DFT results

Ti₅O₉ (P1); r²SCAN+U; fully spin-polarised energy range at the top of the valence band 2.78 eV; energy separation between the spin-up and spin-down conduction band minima 0.14 eV
Co₂MnFe₃(PO₄)₆ (R3); r²SCAN+U; fully spin-polarised energy range at the top of the valence band 0.09 eV; energy separation between the spin-up and spin-down conduction band minima 1.21 eV
KAgGaF6 (C2); r2SCAN; fully spin-polarised energy range at the top of the valence band 0.33 eV; energy separation between the spin-up and spin-down conduction band minima 3.81 eV
CuZn₂Ta₂O₈ (C2/c); r²SCAN+U; fully spin-polarised energy range at the top of the valence band 0.17 eV; energy separation between the spin-up and spin-down conduction band minima 2.27 eV